Computed values

crystal  space group  functional  remark  result
CoInIrS4  I-42d  r²SCAN+rVV10  -  conventional cell volume (112 atoms) 2108 Å³
K2CdSnCl6  R3  PBEsol  -  unit cell volume (hexagonal axes, 30 atoms) 862.4 Å³
Ti2NbRhAl4  Pmmm  r2SCAN  -  cell volume V 123.9 Å³; number of atoms in the cell 8
Ca6HfSe8  Fm-3m  r²SCAN+rVV10  -  volume of the unit cell 1606 Å³; number of atoms in the cell 60
Ti3SnC2 MAX phase  -  r2SCAN  -  conventional cell volume (Z = 2) 159.2 Å³; volume per atom 13.27 Å³
CoPd7  Fm-3m  PET-OMat-S (machine-learned potential)  -  unit cell volume 476.3 Å³; number of formula units Z 4; volume per atom 14.88 Å³
MoAsP  P1  PBEsol  -  unit cell volume 186.4 Å³; number of formula units Z 4
AgAu5In2  Pmm2  PBEsol  -  cell volume 142.9 Å³; number of formula units Z 1; volume per atom 17.86 Å³
K3PbSb3  Cm  r²SCAN+rVV10  -  unit cell volume (14 atoms) 530.2 Å³
Ca6SiGeN6  R3  PBEsol  -  unit cell volume (hexagonal axes, 42 atoms) 652.5 Å³; volume per atom 15.53 Å³
BaLa2Ca3  P4/mmm  optB88-vdW  -  unit cell volume 242.2 Å³; number of formula units Z 1; volume per atom 40.36 Å³
erbium arsenide  Fm-3m  PBEsol  not the ground state  cell volume V (8 atoms) 188.0 Å³; volume per atom 23.50 Å³